DFT results

ScVTe2O8 in P21/c by r2SCAN+rVV10 => volume of the conventional unit cell (Z = 4) 653.3 Å³, volume per atom 13.61 Å³